Simulation summary

SrScSi4N7 in P63mc by r²SCAN → bulk elastic modulus 197 GPa
Ac2N2Se in C2/c by r²SCAN → VB1–VB2 splitting 0.11 eV
Ti2InN in R3m by MACE-MPA-0 (machine-learned potential) → lowest optical phonon frequency at Γ (imaginary shown as negative) 86.64 cm-1
Rb4FeCrO8 in Cm by r2SCAN+U → average volume per atom 19 Å3/atom